When Ru2ZrGa (P4/mmm) is calculated with r²SCAN, the volume is 15.3 Å^3/atom.

We ran r2SCAN + SOC on CaMn2O4 (Pbcm) and found that its m_orb(Mn) for M ∥ b is -0.009 Bohr magnetons.